- ZnRhF6 [R-3]: r²SCAN (remark: doubtful: it includes the strain energy of another functional's geometry) E_form -2.0 eV per atom
- KCm2F8 [C2/m]: r²SCAN E_form -3.7 eV per atom
- (Ti0.75Cr0.25)2AlC [P63/mmc], random mixed crystal: r²SCAN E_form -0.6 eV per atom
- AsK3O9Ta2 [P-3m1]: r2SCAN+D3(BJ)-ATM E_form -2.5 eV per atom
- Cu2KS3 [P21/c]: r²SCAN E_form -0.5 eV per atom
- Ag2ClHO [P4mm]: r2SCAN+D3(BJ) E_form -0.6 eV per atom
- HfLi2O6Te [R3]: r²SCAN E_form -2.3 eV per atom
- Dy5Sb3 [P63/mcm]: r2SCAN+rVV10 E_form -1.1 eV per atom
- Cl6CsIrNi [P312]: SevenNet-l3i5+D3(BJ) (machine-learned potential) E_form -0.9 eV per atom
- AgLa3O5 [Pbca]: r²SCAN E_form -3.1 eV per atom
- Nd6Cu16Al7 [Fm-3m]: r²SCAN E_form -0.3 eV per atom
- AsNaS2 [C2/c]: MACE-MPA-0 (machine-learned potential) E_form -0.6 eV per atom
- α-Na2O4U: r2SCAN+rVV10 E_form -2.8 eV per atom [experiment: formation enthalpy = -1897.7 kJ/mol (α, 298.15 K, solution calorimetry)]
- As2Li4Sr [R-3m]: r²SCAN E_form -1.0 eV per atom
- Hf2O3Se [P-1]: r2SCAN+rVV10 E_form -3.2 eV per atom
- BaN4W2 [Pmm2], non-spin-polarized: r²SCAN E_form -0.6 eV per atom